{"formula": "HoNa₂S₄Y", "sg": "P2/m", "xc": "r2SCAN shifted to the HSE06 gap", "remark": "4f levels left out", "threshold energy for direct absorption of 1 per micrometer [eV]": 4.06, "calculated offset of the absorption onset above the band gap [eV]": 0.83, "threshold energy for direct absorption of 10 per micrometer [eV]": 4.11, "direct absorption coefficient at 589 nm [per μm]": 0.00, "ideal PCE at 0.5 μm absorber thickness (direct transitions only) [%]": 0.0}
{"formula": "Ba2BiScO5", "sg": "Cmc21", "xc": "r2SCAN shifted to the HSE06 gap + spin-orbit coupling", "threshold energy for direct absorption of 1 per micrometer [eV]": 3.13, "calculated offset of the absorption onset above the band gap [eV]": 0.33, "threshold energy for direct absorption of 10 per micrometer [eV]": 3.98, "direct absorption coefficient at 589 nm [per μm]": 0.00, "ideal PCE at 0.5 μm absorber thickness (direct transitions only) [%]": 2.8}
{"formula": "O₈P₂SrZr", "sg": "C2/m", "xc": "r2SCAN shifted to the HSE06 gap", "threshold energy for direct absorption of 1 per micrometer [eV]": 6.01, "calculated offset of the absorption onset above the band gap [eV]": 0.10, "threshold energy for direct absorption of 10 per micrometer [eV]": 6.58, "direct absorption coefficient at 589 nm [per μm]": 0.00, "ideal PCE at 0.5 μm absorber thickness (direct transitions only) [%]": 0.0}
{"formula": "CrLaO₆SnSr", "sg": "Pc", "xc": "r2SCAN+U shifted to the HSE06 gap", "threshold energy for direct absorption of 1 per micrometer [eV]": 4.21, "calculated offset of the absorption onset above the band gap [eV]": 0.43, "threshold energy for direct absorption of 10 per micrometer [eV]": 5.80, "direct absorption coefficient at 589 nm [per μm]": 0.00, "ideal PCE at 0.5 μm absorber thickness (direct transitions only) [%]": 0.0}
{"formula": "C30H32N2O8", "sg": "P-1", "xc": "r2SCAN+rVV10 shifted to the HSE06 gap", "threshold energy for direct absorption of 1 per micrometer [eV]": 3.08, "calculated offset of the absorption onset above the band gap [eV]": 0.02, "threshold energy for direct absorption of 10 per micrometer [eV]": 3.08, "direct absorption coefficient at 589 nm [per μm]": 0.00, "ideal PCE at 0.5 μm absorber thickness (direct transitions only) [%]": 2.0}
{"formula": "K8Co3O8", "sg": "C2/m", "xc": "r2SCAN+U shifted to the HSE06 gap", "threshold energy for direct absorption of 1 per micrometer [eV]": 3.65, "calculated offset of the absorption onset above the band gap [eV]": 0.56, "threshold energy for direct absorption of 10 per micrometer [eV]": 4.51, "direct absorption coefficient at 589 nm [per μm]": 0.00, "ideal PCE at 0.5 μm absorber thickness (direct transitions only) [%]": 0.6}
{"formula": "Cs₂Np₂O₇", "sg": "C2/m", "xc": "r2SCAN shifted to the HSE06 gap", "threshold energy for direct absorption of 1 per micrometer [eV]": 3.49, "calculated offset of the absorption onset above the band gap [eV]": 0.33, "threshold energy for direct absorption of 10 per micrometer [eV]": 4.14, "direct absorption coefficient at 589 nm [per μm]": 0.00, "ideal PCE at 0.5 μm absorber thickness (direct transitions only) [%]": 1.1}
{"formula": "LuMo₂NaO₈", "sg": "I-4", "xc": "r2SCAN shifted to the HSE06 gap", "threshold energy for direct absorption of 1 per micrometer [eV]": 4.63, "calculated offset of the absorption onset above the band gap [eV]": 0.12, "threshold energy for direct absorption of 10 per micrometer [eV]": 5.09, "direct absorption coefficient at 589 nm [per μm]": 0.00, "ideal PCE at 0.5 μm absorber thickness (direct transitions only) [%]": 0.0}
{"formula": "C6H10BaNiO11", "sg": "Cc", "xc": "r2SCAN+U+rVV10 shifted to the HSE06 gap", "threshold energy for direct absorption of 1 per micrometer [eV]": 6.17, "calculated offset of the absorption onset above the band gap [eV]": 0.35, "threshold energy for direct absorption of 10 per micrometer [eV]": 6.77, "direct absorption coefficient at 589 nm [per μm]": 0.00, "ideal PCE at 0.5 μm absorber thickness (direct transitions only) [%]": 0.0}
{"formula": "La2ZnPdO6", "sg": "R-3", "xc": "r2SCAN shifted to the HSE06 gap", "threshold energy for direct absorption of 1 per micrometer [eV]": 3.33, "calculated offset of the absorption onset above the band gap [eV]": 0.28, "threshold energy for direct absorption of 10 per micrometer [eV]": 3.61, "direct absorption coefficient at 589 nm [per μm]": 0.00, "ideal PCE at 0.5 μm absorber thickness (direct transitions only) [%]": 2.2}
{"formula": "F₆GeNaRb", "sg": "P312", "xc": "r2SCAN shifted to the HSE06 gap", "threshold energy for direct absorption of 1 per micrometer [eV]": 9.03, "calculated offset of the absorption onset above the band gap [eV]": 0.54, "threshold energy for direct absorption of 10 per micrometer [eV]": 9.37, "direct absorption coefficient at 589 nm [per μm]": 0.00, "ideal PCE at 0.5 μm absorber thickness (direct transitions only) [%]": 0.0}
{"formula": "Ho₂K₃O₆Y", "sg": "C2/m", "xc": "r2SCAN shifted to the HSE06 gap", "remark": "4f levels left out", "threshold energy for direct absorption of 1 per micrometer [eV]": 5.84, "calculated offset of the absorption onset above the band gap [eV]": 0.24, "threshold energy for direct absorption of 10 per micrometer [eV]": 5.96, "direct absorption coefficient at 589 nm [per μm]": 0.00, "ideal PCE at 0.5 μm absorber thickness (direct transitions only) [%]": 0.0}